Calculated properties

Ba<sub>2</sub>SnSb<sub>2</sub> (space group Cmc2<sub>1</sub>), T/K = 600 | r2SCAN+rVV10 | cubic forces at classical thermal displacements percent of harmonic: 30 | four phonon percent of heat carrying phonons scattering: 11 | tunnelling percent of conductivity: 21
Ga (space group P-1) | r2SCAN | mean Bader charge (Ga): 0.00 e
Fe<sub>6</sub>GaGe (space group P4/mmm) | HISS | volume: 13.4 Å³ per atom
SrCuBi<sub>2</sub> (space group P4/nmm) | r2SCAN+rVV10 | interband ε2 (3 eV): 13 | interband ε2 (5 eV): 6.7
TlP<sub>2</sub> (space group P2<sub>1</sub>/c) | r2SCAN shifted to the HSE06 gap+SOC | refractive index at 589 nm (at 16° from c): 4.23 | refractive index at 589 nm (along b): 4.46 | refractive index at 589 nm (at 36° from a): 4.81
Ca<sub>3</sub>Pt<sub>2</sub>Al<sub>3</sub> (space group Cmcm) | r2SCAN | shear modulus: 28 GPa | Young's modulus: 73 GPa
Ba2P2Se6 (space group P21/c), Br on Se's site, site 4e at 0.33 0.52 0.26, in the growth that favours it most | r2SCAN+rVV10 with HSE06 band edges | formation energy with Fermi level in mid gap: 1.29 eV
MgSnN<sub>2</sub> (space group Pna2<sub>1</sub>) | r2SCAN | energy above hull: 0.0 meV/atom | cohesive energy: 4.14 eV/atom | density: 5.10 g/cm³ | formation energy with spin-orbit coupling: -0.497 eV/atom
Co<sub>2</sub>VIn (space group P4/mmm) | r2SCAN | mean interband ε2 from 800 to 2500 nm: 25
AgCuScF<sub>6</sub> (space group C2/c) | r2SCAN+U | mean Bader charge (Ag): 0.84 e | mean Bader charge (Cu): 1.43 e | mean Bader charge (Sc): 2.24 e | mean Bader charge (F): -0.75 e
Be<sub>2</sub>Te<sub>7</sub>Cl<sub>6</sub> (space group Pnnm), H<sub>i</sub> | r2SCAN+rVV10 with HSE06 band edges | unpaired electrons (charge +1): 0.00 | unpaired electrons (charge 0): 1 | unpaired electrons (charge -1): 0.00
BaCuAsS<sub>4</sub> (space group I-4) | r2SCAN+rVV10 | rms displacement along one axis at 298 K (Ba): 0.133 Å | rms displacement along one axis at 298 K (Cu): 0.138 Å | rms displacement along one axis at 298 K (As): 0.116 Å | rms displacement along one axis at 298 K (S): 0.148 Å
GaSiAsTe (space group P3m1) | r2SCAN+rVV10 and r2SCAN | elastic constant (C11): 114 GPa | elastic constant (C12): 25.0 GPa | elastic constant (C13): 13.2 GPa | elastic constant (C33): 25.0 GPa | elastic constant (C44): 9.7 GPa | elastic constant (C14): -5.5 GPa
La<sub>7</sub>Mo<sub>7</sub>O<sub>30</sub> (space group R-3) | r2SCAN+U | mean Bader charge (La): 2.25 e | mean Bader charge (Mo): 2.74 e | mean Bader charge (O): -1.16 e
MgGeN2 (space group I-42d), Li on Mg's site | r2SCAN with HSE06 band edges (remark: further charges may be stable) | transition level above valence band (0/-1): 1.03 eV | transition level below conduction band (0/-1): 2.93 eV
Y<sub>4</sub>N<sub>2</sub>Se<sub>2</sub>S (space group C2/m) | r2SCAN | elastic constant (C11): 136 GPa | elastic constant (C12): 58.1 GPa | elastic constant (C13): 43.3 GPa | elastic constant (C22): 163 GPa | elastic constant (C23): 42.0 GPa | elastic constant (C33): 130 GPa
Sr2MnCl6 (space group P21/c) | r2SCAN+U+rVV10 | magnetic moment: 0.00 μB per atom
Bi(01-12) (R-3m)/LaS(100) (Fm-3m) stack | r2SCAN+rVV10 | work of separation: 1.08 J/m² | shortest distance across: 3.30 Å | contact potential: 2.13 eV
Rb<sub>2</sub>SrXeO<sub>6</sub> (space group Fm-3m) | r2SCAN | shear modulus: 45 GPa | Young's modulus: 113 GPa
BaTi5O11 (space group P21/c), electrons | r2SCAN+SOC | Seebeck coefficient at 600 K (doping 1e+18 per cm³): -718 μV/K | Seebeck coefficient at 600 K (doping 1e+19 per cm³): -519 μV/K | Seebeck coefficient at 600 K (doping 1e+20 per cm³): -323 μV/K | Seebeck coefficient at 600 K (doping 1e+21 per cm³): -137 μV/K
TlPuSn<sub>2</sub>Cl<sub>8</sub> (space group P-1) | r2SCAN+rVV10 | sizes of spin moments (with spin-orbit coupling, Pu): 4.55 μB | net spin moment (with spin-orbit coupling): 4.85 μB per formula unit
Au<sub>2</sub>Zn<sub>8</sub>Ga (space group C2/m) | r2SCAN | theoretical band gap: 0.00 eV
alpha-Bi<sub>2</sub>O<sub>2</sub>(SeO<sub>3</sub>), Li<sub>i</sub>, growth conditions giving the lowest defect formation energy | r2SCAN+rVV10 with HSE06 band edges (remark: further charges may be stable) | formation energy with Fermi level at valence band top (charge +1): -0.96 eV | formation energy with Fermi level at valence band top (charge 0): 2.22 eV
(001)-oriented BiBO<sub>3</sub> surface (space group P2<sub>1</sub>/c), t<sub>film</sub> = 7.9 Å | HSE06 | theoretical smallest direct gap: 4.915 eV
Ba<sub>3</sub>(CO<sub>3</sub>)Cl<sub>4</sub> (space group Pnma) | r2SCAN | highest polar longitudinal frequency: 1485 cm-1
BaPtAu11 (space group C2/m) | r2SCAN | mean Bader charge (Ba): 1.42 e | mean Bader charge (Pt): -0.22 e | mean Bader charge (Au): -0.11 e
NaLiIrCl6 (space group P-31c) | r2SCAN | magnetic moment: 0.11 μB per atom
(001)-oriented LaPt<sub>2</sub>ZnSi surface (space group P4/nmm), outermost layer Pt, subsurface La and, on the other side, outermost layer 2 Zn, subsurface Pt | r2SCAN | mean surface energy: 1.29 J/m² | mean tensile surface stress averaged over directions: 0.9 N/m
SrMn<sub>6</sub>O<sub>12</sub> (space group C2/m) | r2SCAN+U | formation energy: -2.10 eV per atom
Pd<sub>3</sub>Sb (space group I4/mmm) | r2SCAN | interband ε2 (0.5 eV): 46 | interband ε2 (0.75 eV): 60 | interband ε2 (1 eV): 69 | interband ε2 (1.25 eV): 57 | interband ε2 (1.5 eV): 40 | interband ε2 (2 eV): 25
AgBSe<sub>2</sub> (space group P2<sub>1</sub>) | r2SCAN | hole mass (along b): 0.29 m_e | hole mass (at 5° from a): 0.90 m_e | hole mass (at 5° from the normal to the ab plane): 4.5 m_e
SrNi2GeP (space group I4mm) | r2SCAN | interband ε2 (0.5 eV): 28 | interband ε2 (0.75 eV): 22 | interband ε2 (1 eV): 14 | interband ε2 (1.25 eV): 15 | interband ε2 (1.5 eV): 19 | interband ε2 (2 eV): 12